First-principles data

Formula & Space group & Functional & Result \\
\hline
HfZrNb2O8 & Pmm2 & PET-MAD-S 1.6 (machine-learned potential) & unit-cell volume 129.8 Å³; number of atoms in the cell 12; volume per atom 10.81 Å³ \\
cubic SrLaZnSbO6 & #216 & PBEsol & unit-cell volume 511.1 Å³; number of formula units Z 4; volume per atom 12.78 Å³ \\
orthorhombic SrW5Si3 & #51 & r2SCAN & unit-cell volume (72 atoms) 1284 Å³; volume per atom 17.84 Å³ \\
tetragonal AgCdHgBSe4 & #82 & PET-OMAD-S (machine-learned potential) & unit-cell volume 372.7 Å³; number of formula units Z 2; volume per atom 23.29 Å³ \\